DFT results

r2SCAN meta-GGA gives Al2IrCa [Pnma] an elastic constant (C11) of 189 GPa, an elastic constant (C12) of 73.4 GPa, an elastic constant (C13) of 65.7 GPa, an elastic constant (C22) of 174 GPa, an elastic constant (C23) of 85.0 GPa and an elastic constant (C33) of 136 GPa.